Simulation summary

Task: estimate the PBEsol+DMFT result for Cu4NiS7Si2 (space group C2).
Answer: γ 35.39 mJ/(mol K²)